Simulation summary

[LDA] HgZnGe2P2As2 (No. 1): unit cell volume (8 atoms) = 177.4 Å³
[GGA-PBEsol] cobalt orthotellurate (No. 148): volume of the unit cell (hexagonal axes) = 647.2 Å³, number of atoms in the cell = 60
[r²SCAN] K8SrCaW4ReO24As (No. 1): volume of the unit cell = 753.6 Å³, number of formula units Z = 1
[HSE] CaB2C4 (No. 38): volume of the unit cell = 158.5 Å³, number of formula units Z = 2
[r²SCAN+rVV10] CuSi2P3 (No. 9): unit cell volume = 425.0 Å³, number of formula units Z = 4
[SevenNet-l3i5 (machine-learned potential)] InAgPCl (No. 187) (remark: doubtful: it relaxed to a cell whose proportions differ from the given one's by over 8%): volume of the conventional unit cell (4 atoms) = 114.1 Å³
[GGA-PBEsol] ScEu4Ba (No. 123): cell volume V (Z = 1) = 225.8 Å³
[HSE] VNb3Ta2 (No. 166): volume of the conventional unit cell (hexagonal axes, 18 atoms) = 314.5 Å³
[GGA-PBEsol] Cu6TaTi (No. 25): unit-cell volume (Z = 1) = 101.5 Å³
[r²SCAN] AlTa4S8 (F-43m): volume of the conventional unit cell (52 atoms) = 993.2 Å³
[HSE] VTaNb2C2 (No. 8): conventional cell volume = 157.0 Å³, number of formula units Z = 2
[MACE-MPA-0 (machine-learned potential)] SnCdMg3SiO8 (No. 160): unit-cell volume (hexagonal axes) = 481.0 Å³, number of formula units Z = 3